Calculated properties

Formula & Symmetry & Case & Theory & Remark & Result & experiment \\
\hline
La$_{3}$Y$_{5}$Se$_{8}$ & R$\bar{3}$m & - & r2SCAN+rVV10 & - & formation energy from the elements -2.12 eV per atom & - \\
CdZn$_{4}$O$_{5}$ & I$\bar{4}$m2 & Cr at the Zn position (CrZn), 4e (0, 0, 0.39), under optimal growth conditions for forming this defect & r2SCAN with HSE06 band edges & further charges may be stable & E$_{f}$(q = +4, E$_{F}$ = E$_{VBM}$) -2.04 eV; E$_{f}$(q = +3, E$_{F}$ = E$_{VBM}$) -2.40 eV; E$_{f}$(q = +2, E$_{F}$ = E$_{VBM}$) -2.35 eV & - \\
LiLa4CoO8 & Cmmm & - & r2SCAN+U & - & magnetic moment 0.00 Bohr magnetons per atom & - \\
Sn$_{4}$Se$_{7}$S & R3m & - & rVV10 & - & B$_{0}$ 31 GPa & - \\
LiCuInF6 & P42nm & - & HSE06 & - & maximum magnitude of the atomic-sphere moment μ(Cu) 0.85 μB & - \\
HgZrPd & P4/nmm & - & PBEsol & - & mass density 11.61 g cm⁻³; ⟨d$_{NN}$⟩ 2.831 Å; lattice parameter along the a axis 3.412 Å; lattice parameter c 9.782 Å; average Zr-site bond length (14 nearest neighbors) 3.106 Å & - \\
RbPuH$_{2}$Br$_{8}$ & P$\bar{1}$ & - & r2SCAN+rVV10 & - & hole effective mass along a direction 4° from [111] 1.8 m_e; hole effective mass along a direction 9° from [1$\bar{1}$1] 8.6 m_e; hole effective mass along a direction 11° from [10$\bar{1}$] 26 m_e & - \\
Pb4Bi2Te & R-3m & - & r2SCAN & - & width of the photon-energy interval showing hyperbolic behaviour 0.00 eV; CIELAB chroma 1; color coordinate L* 93; redness (a*) -1; b* 0.0; planar-surface α$_{s}$ 22 % & - \\
AgMn$_{2}$InTe$_{4}$ & I$\bar{4}$2m & - & r2SCAN+rVV10 & - & B$_{0}$ 43 GPa & - \\
BaCuPd$_{2}$F$_{8}$ & P$\bar{1}$ & - & r2SCAN & - & hole effective mass along a direction 12° from [011] 12 m_e; hole effective mass along a direction 30° from [11$\bar{1}$] 16 m_e; hole effective mass along a direction 25° from [1$\bar{1}$0] 26 m_e & - \\
TaMn$_{2}$Fe$_{6}$(101) surface & I4$_{1}$/amd & - & r2SCAN & - & surface energy γ 2.38 J/m2 & - \\
SrTm2S4 & Pnma & - & r2SCAN & - & first-neighbor distance r(Tm–S) 2.65 Å; first-neighbor distance r(Sr–S) 3.07 Å & - \\
magnesium carbodiimide (MgCN$_{2}$) & R$\bar{3}$m & uniaxial [0001] strain of -2% & r2SCAN+rVV10 & - & calculated lowest direct bandgap 5.061 eV & - \\
Rb$_{4}$U$_{3}$PuO$_{12}$ & I4/mmm & - & r2SCAN+U & - & energy above hull (E$_{hull}$) 35 meV atom⁻¹; mass density 7.59 g cm⁻³ & - \\
YMgInS4 & Imma & Ca on Y's site, in the growth that favours it most & r2SCAN with HSE06 band edges & further charges may be stable & formation energy (E$_{F}$ = E$_{g}$/2) 1.11 eV & - \\
Lu$_{2}$GeO$_{5}$ & Pnma & - & r2SCAN & - & average on-site force constant of Lu 231 N/m; average on-site force constant of Ge 510 N/m; average on-site force constant of O 228 N/m & - \\
hydrazinium pentazolate ((N$_{2}$H$_{5}$)(N$_{5}$)) & P2$_{1}$/c & - & r2SCAN+rVV10 & - & energy above hull (E$_{hull}$) 283 meV atom⁻¹; atomization energy per atom 3.71 eV per atom; mass density 1.70 g cm⁻³ & (N2H5)(N5) (solid): density = 1.62 g/cm³ (single crystal) \\
Ti2ZnCdMg4 & P4/mmm & 1 + 1 superlattice & r2SCAN+SOC & not the ground state; doubtful: the cells may be in different spin or electronic states, so their differences needn't come from the stated change & N(E) within ~0.4 eV of E$_{F}$ 0.590 states/eV per atom & - \\
Ca$_{4}$In$_{2}$N & I4$_{1}$/amd & - & HSE06+SOC & - & intrinsic a-axis thermopower at room temperature 6 μV/K; intrinsic a-axis thermopower at 600 K 15 μV/K; intrinsic a-axis thermopower at 900 K 22 μV/K; intrinsic Seebeck coefficient along the c axis at 900 K 18 μV/K & - \\
Sc$_{6}$O & P$\bar{3}$1m & at p = 2 GPa & HSE06 & without LO-TO splitting & ω$_{max}$(Γ) 359 cm^-1 & - \\
PdCuAsO & P4/nmm & - & r2SCAN & - & logarithmic volume derivative of the magnetic moment 2.79; inverse volume compressibility 67.3 GPa & - \\
MnPt6Al5 & C2/m & - & r2SCAN & - & single-crystal elastic constant C11 323 GPa; single-crystal elastic constant C12 154 GPa; single-crystal elastic constant C13 140 GPa; single-crystal elastic constant C22 254 GPa; single-crystal elastic constant C23 177 GPa; single-crystal elastic constant C33 254 GPa & - \\
CdBeSe$_{2}$ & Pmc2$_{1}$ & - & r2SCAN & - & dominant Raman mode frequency 182 cm^-1; % of total integrated Raman intensity in the dominant peak 28; Raman efficiency of the strongest peak 430 ×10⁻⁹ per cm per sr; sum of the scattering efficiencies of all Raman lines 1500 ×10⁻⁹ per cm per sr; ⟨ε$_{∞}$⟩ 6.08 & - \\
LaCu$_{6}$In$_{6}$ & Immm & - & r2SCAN & - & energy width ΔE of the hyperbolic window 0.00 eV; absorptive part ε$_{2}$ of the interband dielectric function averaged from 800 to 2500 nm 39 & - \\